Simulation summary

Calculations on tetragonal Sc₃Ru₂Ga (P4/mmm) with DFT-r2SCAN yield a σ_abs/V for a small spherical nanoparticle in water at λ = 400–700 nm of 14 μm²/μm³ and a σ_abs/V for a small spherical nanoparticle in water at λ = 700–1350 nm of 7.7 μm²/μm³.

With DFT-r2SCAN, we obtain for tetragonal Sc₃TiRh₄ (P4/mmm) a σ_abs/V for a small spherical nanoparticle in water at λ = 400–700 nm of 17 μm²/μm³ and a σ_abs/V for a small spherical nanoparticle in water at λ = 700–1350 nm of 6.5 μm²/μm³.

Calculations on trigonal Pa₂NpO₆ (P-3m1) with r2SCAN+U yield a σ_abs/V for a small spherical nanoparticle in water at λ = 400–700 nm of 4.4 μm²/μm³ and a σ_abs/V for a small spherical nanoparticle in water at λ = 700–1350 nm of 8.4 μm²/μm³.

Calculations on Hf2Mo3Si (P63/mmc) with DFT-r2SCAN yield a σ_abs/V for a small spherical nanoparticle in water at λ = 400–700 nm of 10 μm²/μm³ and a σ_abs/V for a small spherical nanoparticle in water at λ = 700–1350 nm of 3.8 μm²/μm³.

With DFT-r2SCAN, we obtain for AgZn2In2 (C2/c) a σ_abs/V for a small spherical nanoparticle in water at λ = 400–700 nm of 7.7 μm²/μm³ and a σ_abs/V for a small spherical nanoparticle in water at λ = 700–1350 nm of 1.9 μm²/μm³.

With DFT-r2SCAN, we obtain for tetragonal La₂PtAg (P4/mmm) a σ_abs/V for a small spherical nanoparticle in water at λ = 400–700 nm of 22 μm²/μm³ and a σ_abs/V for a small spherical nanoparticle in water at λ = 700–1350 nm of 10 μm²/μm³.

Calculations on hexagonal SrRh₆Si₃As (P-6m2) with DFT-r2SCAN yield a σ_abs/V for a small spherical nanoparticle in water at λ = 400–700 nm of 14 μm²/μm³ and a σ_abs/V for a small spherical nanoparticle in water at λ = 700–1350 nm of 4.4 μm²/μm³.

With r2SCAN+rVV10, we obtain for tetragonal La₄ThP₅ (I4/m) a σ_abs/V for a small spherical nanoparticle in water at λ = 400–700 nm of 9.9 μm²/μm³ and a σ_abs/V for a small spherical nanoparticle in water at λ = 700–1350 nm of 3.2 μm²/μm³.

Calculations on tetragonal Lu₅In₃O (I4/mcm) with DFT-r2SCAN yield a σ_abs/V for a small spherical nanoparticle in water at λ = 400–700 nm of 25 μm²/μm³ and a σ_abs/V for a small spherical nanoparticle in water at λ = 700–1350 nm of 4.2 μm²/μm³.

Calculations on cubic Mg₃AgIn (Pm-3m) with DFT-r2SCAN yield a σ_abs/V for a small spherical nanoparticle in water at λ = 400–700 nm of 7.9 μm²/μm³ and a σ_abs/V for a small spherical nanoparticle in water at λ = 700–1350 nm of 1.9 μm²/μm³.

With DFT-r2SCAN, we obtain for Mg2Ag3Ga (P2/m) a σ_abs/V for a small spherical nanoparticle in water at λ = 400–700 nm of 12 μm²/μm³ and a σ_abs/V for a small spherical nanoparticle in water at λ = 700–1350 nm of 3.7 μm²/μm³.

With DFT-r2SCAN, we obtain for monoclinic Sr₂Pd₆InGe (C2/m) a σ_abs/V for a small spherical nanoparticle in water at λ = 400–700 nm of 18 μm²/μm³ and a σ_abs/V for a small spherical nanoparticle in water at λ = 700–1350 nm of 7.8 μm²/μm³.